Compound; Symmetry; Method; Remark; Result
hcp Ir; -; PBE; -; unit cell volume (2 atoms) 29.18 Å³
tetragonal BaZrO2; P4mm; r2SCAN; -; "unit cell volume 1430 Å³; number of atoms in the cell 72"
CaPbNb2O6; Amm2; PBEsol; -; "unit cell volume 254.2 Å³; number of formula units Z 2"
orthorhombic YPdGa; Pnma; r2SCAN; -; "unit cell volume 235.1 Å³; number of atoms in the cell 12; volume per atom 19.60 Å³"
orthorhombic NaHgAsO4; Cmcm; r2SCAN; -; unit cell volume (28 atoms) 386.1 Å³
FeO; P21/c; r2SCAN+U; -; "unit cell volume (Z = 4) 93.84 Å³; volume per atom 11.73 Å³"
C6H3I2NO3; P-1; r2SCAN+D3(BJ); -; "unit cell volume (Z = 2) 431.9 Å³; volume per atom 14.40 Å³"
tetragonal Cs4Rb4TeSe3; I4mm; r2SCAN; -; "unit cell volume 1176 Å³; number of atoms in the cell 24; volume per atom 48.98 Å³"
2H-VS2; -; LDA; doubtful; "unit cell volume 95.51 Å³; number of atoms in the cell 6; volume per atom 15.92 Å³"
monoclinic NiC2O4; P2_1/c; r2SCAN+U; -; "unit cell volume 137.6 Å³; number of formula units Z 2"
tetragonal CdBeTe2; I-42d; r2SCAN; -; "unit cell volume 450.9 Å³; number of formula units Z 4"
trigonal BeSiN2; P3m1; PBE; -; unit cell volume (4 atoms) 34.25 Å³